{"compound": "AlAuCs2H6", "space_group": "Cm, no. 8", "method": "r²SCAN", "cell volume (20 atoms) [Å³]": 418.9}
{"compound": "Al4Ni2WTi", "space_group": "Pmm2, no. 25", "method": "HSE", "cell volume [Å³]": 110.6, "number of formula units Z": 1}
{"compound": "InK2TlCl4", "space_group": "P2/m, no. 10", "method": "DFT-LDA", "cell volume (8 atoms) [Å³]": 229.3, "volume per atom [Å³]": 28.67}
{"compound": "Mo4W2TaTi", "space_group": "P4/mmm, no. 123", "method": "DFT-LDA", "unit-cell volume [Å³]": 122.6, "number of atoms in the cell": 8}
{"compound": "Hf2ZrAu", "space_group": "P4/mmm", "method": "r²SCAN", "conventional cell volume [Å³]": 83.96, "number of atoms in the cell": 4, "volume per atom [Å³]": 20.99}
{"compound": "La2SrGe2Si", "space_group": "Cmcm, no. 63", "method": "r²SCAN", "volume of the conventional unit cell [Å³]": 650.9, "number of atoms in the cell": 24, "volume per atom [Å³]": 27.12}
{"compound": "ZrSn2S6", "space_group": "C2/m", "method": "r2SCAN+D3(BJ)", "unit cell volume (Z = 2) [Å³]": 414.5}
{"compound": "ZrAl2SrO6", "space_group": "R32, no. 155", "method": "SevenNet-l3i5 (machine-learned potential)", "unit-cell volume (hexagonal axes) [Å³]": 313.8, "number of formula units Z": 3, "volume per atom [Å³]": 10.46}
{"compound": "Li2TcI6", "space_group": "C2/m", "method": "r2SCAN+rVV10", "unit cell volume (Z = 2) [Å³]": 595.1}
{"compound": "Mn2Si", "space_group": "P4/nmm", "method": "r²SCAN", "unit cell volume (6 atoms) [Å³]": 71.82}
{"compound": "In4Pd5Zr", "space_group": "P4/mmm, no. 123", "method": "r²SCAN", "volume of the conventional unit cell (10 atoms) [Å³]": 178.3}
{"compound": "Sr10Bi3Sb3", "space_group": "P-62m", "method": "r2SCAN+rVV10", "unit cell volume [Å³]": 592.6, "number of atoms in the cell": 16}
{"compound": "Sn3In5AuCo3", "space_group": "Cm, no. 8", "method": "r²SCAN", "conventional cell volume [Å³]": 488.7, "number of atoms in the cell": 24, "volume per atom [Å³]": 20.36}
{"compound": "NiPt2Fe2Mn", "space_group": "P4/mmm, no. 123", "method": "GGA-PBEsol", "remark": "not the ground state", "cell volume V [Å³]": 77.73, "number of atoms in the cell": 6}
{"compound": "Ra4LuMn3O12", "space_group": "R-3m", "method": "r2SCAN+U", "unit-cell volume (hexagonal axes, 60 atoms) [Å³]": 855.0}
{"compound": "PbMgCs2", "space_group": "Cmcm, no. 63", "method": "r²SCAN", "unit-cell volume [Å³]": 785.1, "number of atoms in the cell": 16}
{"compound": "Pt9AlSn2", "space_group": "P4/mmm", "method": "GGA-PBEsol", "volume of the unit cell (Z = 1) [Å³]": 186.7}
{"compound": "CaCo3", "space_group": "R-3m", "method": "r²SCAN", "conventional cell volume (hexagonal axes, Z = 9) [Å³]": 535.3}
{"compound": "tetragonal zircon BiVO4", "space_group": "I41/amd", "method": "PET-OMat-S (machine-learned potential)", "unit cell volume [Å³]": 356.6, "number of atoms in the cell": 24}
{"compound": "Cd3PtAu2", "space_group": "P4/mmm", "method": "GGA-PBEsol", "conventional cell volume (Z = 1) [Å³]": 106.4, "volume per atom [Å³]": 17.73}
{"compound": "Sr4TmO10B3", "space_group": "Cm, no. 8", "method": "r2SCAN+rVV10", "cell volume V (Z = 2) [Å³]": 492.1, "volume per atom [Å³]": 13.67}
{"compound": "Li2BaO2", "space_group": "I4_1/amd, no. 141", "method": "rigid-ion Morse (force field)", "unit cell volume [Å³]": 325.3, "number of atoms in the cell": 20}
{"compound": "Tl2LiRbBrCl3", "space_group": "Pm, no. 6", "method": "PET-OMAD-S (machine-learned potential)", "volume of the conventional unit cell [Å³]": 251.5, "number of atoms in the cell": 8}
{"compound": "trigonal Ti2C", "space_group": "R-3m, no. 166", "method": "r²SCAN", "volume of the unit cell (hexagonal axes, Z = 3) [Å³]": 118.7}
{"compound": "AuCuFe2O4", "space_group": "P-6m2", "method": "SCAN+rVV10", "volume of the unit cell [Å³]": 92.90, "number of atoms in the cell": 8}
{"compound": "Cd2Zn2S3Te", "space_group": "R3m", "method": "MACE-MPA-0 (machine-learned potential)", "unit-cell volume (hexagonal axes) [Å³]": 606.5, "number of atoms in the cell": 24, "volume per atom [Å³]": 25.27}
{"compound": "AlPd7Ge2", "space_group": "I4/mmm, no. 139", "method": "GGA-PBEsol", "volume of the unit cell [Å³]": 306.5, "number of atoms in the cell": 20}
{"compound": "VPd5Te", "space_group": "P4/mmm", "method": "r²SCAN", "unit cell volume [Å³]": 118.2, "number of formula units Z": 1}
{"compound": "CdCa", "space_group": "R-3m, no. 166", "method": "GGA-PBEsol", "remark": "doubtful", "cell volume (hexagonal axes) [Å³]": 160.8, "number of atoms in the cell": 6}
{"compound": "GaAlIn2Sb4", "space_group": "Pm, no. 6", "method": "GGA-PBE", "volume of the conventional unit cell [Å³]": 264.1, "number of formula units Z": 1}
{"compound": "Nb2AsP", "space_group": "Pmn21", "method": "GGA-PBEsol", "cell volume V (8 atoms) [Å³]": 133.2}
{"compound": "bcc Fe", "space_group": "Im-3m", "method": "r²SCAN", "conventional cell volume [Å³]": 23.41, "number of atoms in the cell": 2, "volume per atom [Å³]": 11.70}